First-principles data

With PBEsol+DMFT, we obtain for Na_Nb (12-fold site) in Nb3B4 (niobium boride) (space group #12) (1/15 substitution) a highest long-lived on-site d-electron moment in the paramagnetic (PM) phase of 0.067 μB and a largest instantaneous d-shell magnetic moment of 1.685 μB.

Calculations on Ti4IrS8 (titanium iridium sulfide) (space group #12) with DFT-r2SCAN yield a C11 of 144 GPa, a C12 of 52.8 GPa, a C13 of 46.9 GPa, a C22 of 165 GPa, a C23 of 46.3 GPa and a C33 of 167 GPa.

With r2SCAN+rVV10, we obtain for Mg4MnTe5 (magnesium manganese telluride) (space group #82) a formation energy relative to the convex hull of 11 meV/atom, a cohesive energy of the solid of 3.25 eV atom⁻¹, a ρ of 3.98 g cm⁻³ and an energy of formation including the spin-orbit interaction of -0.916 eV atom⁻¹.

Calculations on Zr4PdAg (space group Cmmm) with DFT-r2SCAN yield a N(E_F) of 0.40 per eV per atom.

Calculations on IrTe6Br3 (space group R-3c) with phonons at Γ and the response to a field (r2SCAN+rVV10) yield a total (electronic + ionic) dielectric constant passed to AMSET of 23.1 and an effective polar phonon frequency in energy units of 14 meV.

With DFT-r2SCAN, we obtain for Cs3KZn2F9 (cesium potassium zinc fluoride) (space group #164) a mean atomic volume of 17 Å3/atom.

With DFT-HSE06, we obtain for Ag3NiF7 (silver nickel fluoride) (space group #12) a calculated band gap E_g of 1.1 eV.

With r2SCAN+U+rVV10, we obtain for Cu3BrCl3 (space group #176) a saturation magnetization of 0.022 T and a spin polarization of the density of states at the Fermi level of -15 %.

Calculations on Y3MnFe8 intermetallic (space group #160) with DFT-r2SCAN yield a manganese electric field gradient (V_zz) of -0.39 ×10²¹ V/m², a η_Q(Mn) of 0.00, a magnitude of e²qQ/h at the Mn site of 3.14 MHz and a maximum manganese nuclear quadrupole resonance (NQR) frequency of 0.942 MHz.

With r2SCAN+rVV10, we obtain for the (20-21) surface plane of Tm3NiRhIn4 intermetallic (space group #174) (non-spin-polarized) a surface energy per unit area of 1.5 J/m^2.

With DFT-HSE06, we obtain for Fe5Ir intermetallic (space group #12) a calculated band gap E_g of 0.0 eV.

With mTASK, we obtain for ordered Hg0.5Zn0.5Se0.75Te0.25 (space group #160) a hole eff. mass (directional harmonic avg.) of 0.176 m_e.

With WC, we obtain for La3NiAg2 (space group P4/mmm) a DOS within ~0.2 eV of E_F of 1.083 states/eV per atom.

With DFT-HSE06, we obtain for LiCu2PdCl6 (lithium copper palladium chloride) (space group #1) a size of the largest magnetic moment inside any copper atomic sphere of 0.56 μB.

Calculations on ZnRhF6 (zinc rhodium fluoride) (space group #163) with DFT-r2SCAN yield a formation energy from the elements of -2.0 eV atom⁻¹.

With r2SCAN+rVV10 shifted to the HSE06 gap, we obtain for C9H20ClO3PV (space group #2) a lowest photon energy with direct absorption coefficient α_dir ≥ 1 μm⁻¹ of 4.58 eV, a calculated offset of the absorption onset above the band gap of 0.05 eV, a lowest photon energy with direct absorption coefficient α_dir ≥ 10 μm⁻¹ of 6.50 eV, a direct absorption coefficient at 589 nm of 0.00 per μm and a theoretical maximum power conversion efficiency of a 0.5 μm thick solar cell from direct absorption of 0.0 %.

With DFT-r2SCAN, we obtain for ScTi intermetallic (space group #59) a net spin moment of 0.0 Bohr magnetons per atom.

Calculations on Te_W in β-WO3 (space group #60) (1/8 substitution) with optB86b-vdW (remark: doubtful: the cells may differ in a second way, such as a distortion that only some of them made, so their differences needn't come from the stated change) yield a calculated maximum bandgap in the neighbourhood of the Fermi energy of 1.649 eV and a calculated energy separation between the highest filled and lowest empty states of 1.649 eV. As measured, undoped WO3 (P21/c) has a band gap of 2.6 eV.

With DFT-HSE06, we obtain for a (11-20)-oriented ordered Cd0.6Hg0.4S0.2Te0.8 surface (space group #160) (4.5 Å thin film) a surface EA of 3.3 eV.

Calculations on amorphous Si60H27C13 (mass density 1.908 g cm⁻³) with r2SCAN+rVV10 (remark: a learned potential made the glass; the alloy has partly unmixed) yield a Cahill–Pohl κ_min at 300 K of 1.1 W m⁻¹ K⁻¹, a high-temperature minimum thermal conductivity (Cahill model) of 1.3 W m⁻¹ K⁻¹, a v_L of 6.59 km/s and a transverse sound velocity v_t of 3.96 km/s.

Calculations on ordered NbSe0.5S0.5 (space group #25) (2:2 superlattice) with DFT-r2SCAN yield a mean atomic volume of 17 Å3/atom.

Calculations on BaAuGa2 (space group Cmcm) with DFT-r2SCAN yield a mean atomic volume of 25 Å3/atom.

With DFT-r2SCAN, we obtain for TiNbMoRh intermetallic (space group #99) a titanium electric field gradient (V_zz) of -0.06 ×10²¹ V/m², a η_Q(Ti) of 0.00, a magnitude of e²qQ/h at the Ti site of 0.370 MHz, a maximum titanium nuclear quadrupole resonance (NQR) frequency of 0.079 MHz, a niobium electric field gradient (V_zz) of 0.92 ×10²¹ V/m² and a η_Q(Nb) of 0.00.

With DFT-r2SCAN, we obtain for FeN (iron nitride) (space group #216) a formation energy from the elements of -0.1 eV atom⁻¹.

Calculations on ordered Mg0.5Cd0.5Te0.5Se0.5 (space group #160) with r2SCAN+rVV10 yield a mean atomic volume of 30 Å3/atom.

Calculations on MgRhCuAg intermetallic (space group #216) with DFT-r2SCAN yield a minimum magnesium–silver bond distance d_min of 2.66 Å, a minimum magnesium–rhodium bond distance d_min of 2.66 Å and a minimum rhodium–copper bond distance d_min of 2.66 Å.

Calculations on Hg3CdTe4 (space group P-43m) with r2SCAN+rVV10 yield a ρ of 7.31 g cm⁻³, an energy relative to the most stable decomposition products of 4 meV/atom, a cohesive energy of the solid of 1.92 eV atom⁻¹ and an electronic density of states at the Fermi level N(E_F) of 0.00 per eV per atom.

With DFT-r2SCAN, we obtain for CeRuIn2 (space group Cmcm) a ruthenium electric field gradient (V_zz) of 20.0 ×10²¹ V/m², a η_Q(Ru) of 0.14, a magnitude of e²qQ/h at the Ru site of 223 MHz, a maximum ruthenium nuclear quadrupole resonance (NQR) frequency of 66.6 MHz, an indium electric field gradient (V_zz) of 4.62 ×10²¹ V/m² and a η_Q(In) of 0.37.

Calculations on CeAc2CrO6 (space group Fm-3m) with r2SCAN+U yield a Ce-site μ_spin magnitude (incl. SOC) of 0.83 μB and a Cr-site μ_spin magnitude (incl. SOC) of 2.34 μB.

Calculations on WFe4Al5 intermetallic (space group #123) with DFT-r2SCAN yield an imaginary part of the interband dielectric function at 0.5 eV of 58, an imaginary part of the interband dielectric function at 0.75 eV of 64, an imaginary part of the interband dielectric function at 1 eV of 42, an imaginary part of the interband dielectric function at 1.25 eV of 38, an imaginary part of the interband dielectric function at 1.5 eV of 29 and an imaginary part of the interband dielectric function at 2 eV of 21.

With r2SCAN+rVV10, we obtain for BiAl3O6 (bismuth aluminum oxide) (space group #54) a net spin moment of 0.0 Bohr magnetons per atom.

With r2SCAN shifted to the HSE06 gap, we obtain for SrSbO2F (space group P21/m) a lowest photon energy with direct absorption coefficient α_dir ≥ 1 μm⁻¹ of 4.89 eV, a calculated offset of the absorption onset above the band gap of 0.92 eV, a lowest photon energy with direct absorption coefficient α_dir ≥ 10 μm⁻¹ of 4.94 eV, a direct absorption coefficient at 589 nm of 0.00 per μm and a theoretical maximum power conversion efficiency of a 0.5 μm thick solar cell from direct absorption of 0.0 %.